First-principles data

formula & symmetry & theory & result \\
\hline
Tl2HfCl6 & Fm-3m & r2SCAN+rVV10 & cell volume V 968.4 Å³; number of formula units Z 4; volume per atom 26.90 Å³ \\
tetragonal Mg2HgZnSe4 & I-42m, no. 121 & r2SCAN+rVV10 & unit cell volume 411.7 Å³; number of formula units Z 2; volume per atom 25.73 Å³ \\
tetragonal CsKMgTe2 & P-4m2, no. 115 & PET-OMAD-S (machine-learned potential) & cell volume V 203.3 Å³; number of formula units Z 1 \\
LiCl & P63mc & PBE & cell volume V (4 atoms) 84.09 Å³; volume per atom 21.02 Å³ \\